Calculated properties

| Compound | Symmetry | Theory | Mean radius of the first coordination shell around the ruthenium site [Å] |
|---|---|---|---|
| IrNiAg3Ru2 | Cm | r2SCAN meta-GGA | 2.746 |